Calculated properties

crystal; space group; system; functional; mean binding energy of O in the voids [eV per atom]; swelling on filling with O [%]; O atoms taken up per formula unit
Ba2 Fe6 O11; R3; element: O; r2SCAN+U; -0.49; 7.5; 3